Calculated properties

Calculations on tetragonal CsLiMoO4 in I-4 with DFT (r2SCAN) yield a net magnetic moment μ of 0.00 μB per atom.
Calculations on LiBF4 in Cmcm with DFT (PBE) yield a net magnetic moment μ of 0.00 μB per atom.
Calculations on rhombohedral NaCuSc2S4 in R3m with DFT (r2SCAN) yield a net magnetic moment μ of 0.00 μB per atom.
Calculations on tetragonal TlAsO4 in I-4 with DFT (r2SCAN) yield a net magnetic moment μ of 0.00 μB per atom.
With r2SCAN+U, we obtain for KNiFeF6 in P312 (remark: the magnetic order is undecided) a net magnetic moment μ of 0.33 μB per atom.
With DFT (r2SCAN), we obtain for CsCuHfTe2Se in Cmcm a net magnetic moment μ of 0.00 μB per atom.
With r2SCAN+rVV10, we obtain for monoclinic Rb2(IO3)(NO3) in Pc a net magnetic moment μ of 0.00 μB per atom.
With DFT (PBEsol), we obtain for tetragonal Ba2MgF6 in I4/mmm a net magnetic moment μ of 0.00 μB per atom.
With DFT (r2SCAN), we obtain for tetragonal ThMn2Si2 in I4/mmm a net magnetic moment μ of 0.00 μB per atom.
With HSEsol, we obtain for ZnIn2Te4 in I-4 a net magnetic moment μ of 0.00 μB per atom.
Calculations on MgAl2SnAs4 in I-4 with r2SCAN+rVV10 yield a net magnetic moment μ of 0.00 μB per atom.
With r2SCAN+rVV10, we obtain for tetragonal K3O(NO2) in P-421m a net magnetic moment μ of 0.00 μB per atom.
Calculations on hexagonal Zr3Ti3MoSb2 in P-62m with DFT (r2SCAN) (remark: the magnetic order is undecided) yield a net magnetic moment μ of 0.00 μB per atom.
With r2SCAN+rVV10, we obtain for monoclinic CaSnTe2 in Pm a net magnetic moment μ of 0.00 μB per atom.
With DFT (r2SCAN), we obtain for rhombohedral Cu2Cr3SbS8 in R-3m a net magnetic moment μ of 0.00 μB per atom.
With HSE06+D3, we obtain for orthorhombic UTiO5 in Pbcm a net magnetic moment μ of 0.00 μB per atom.
With DFT (r2SCAN), we obtain for NbCoAs in Pnma a net magnetic moment μ of 0.27 μB per atom.
Calculations on rhombohedral CaTa2O6 in R3 with r2SCANh yield a net magnetic moment μ of 0.00 μB per atom.
With r2SCAN+rVV10, we obtain for monoclinic TlGeF7 in P2/m a net magnetic moment μ of 0.00 μB per atom.
With DFT (r2SCAN), we obtain for monoclinic BiCoO2F2 in C2/c a net magnetic moment μ of 0.00 μB per atom.
Calculations on tetragonal LaCu2BS4 in I-42m with DFT (r2SCAN) yield a net magnetic moment μ of 0.00 μB per atom.
Calculations on monoclinic RbCrI3 in P21/c with r2SCAN+rVV10 yield a net magnetic moment μ of 0.00 μB per atom.
Calculations on tetragonal BaIn2Te4 in I-4 with r2SCAN+rVV10 yield a net magnetic moment μ of 0.00 μB per atom.
Calculations on tetragonal RbMn2CuAs2 in P4/nmm with DFT (r2SCAN) yield a net magnetic moment μ of 0.00 μB per atom.